DFT results

Q: What does r²SCAN give for monoclinic C₄Ge₂Si₃Sn₃ in Cm, no. 8?
A: The density of states within about 0.4 eV of the Fermi level is 0.114 states/eV per atom.

Q: What does r2SCAN+U give for rhombohedral CaMn₂O₆Pu in R3, no. 146?
A: The states at Fermi level with spin-orbit coupling is 0.43 per eV per atom.

Task: estimate the MS2 result for NaAu3TiTe4 in P-43m.
Answer: calculated smallest direct gap 1.253 eV

Q: What does r²SCAN give for triclinic C₆Mn₂₁V₂ in P1, no. 1?
A: The magnetisation is 0.20 T and the spin polarisation at Fermi level is -11 %.